Simulation summary

formula  space group  case  functional  result
La3SbO7  P-1  -  r2SCAN  Pugh's ductility index (B/G) 2.21; P-wave velocity V_P 5.96 km/s; shear sound velocity 3.17 km/s; v_m 3.54 km/s; characteristic Debye temperature Θ 425 K; κ_ph,min 1.1 W/m-K
D019 GaMn3  -  -  r2SCAN  atomic volume 14.5 Å3/atom
BaUO4 (barium uranate)  Pbcm, no. 57  (001) face, BaO-terminated, with O beneath, from the bulk band edges  r2SCAN  surface IP 4.31 eV
Ge3O4  Pbam, no. 55  -  r2SCAN  ν of the strongest IR band 375 cm⁻¹; highest infrared intensity among the vibrational modes 1989 km/mol; total integrated IR intensity 5905 km/mol; highest LO frequency of the IR-active modes 691 cm⁻¹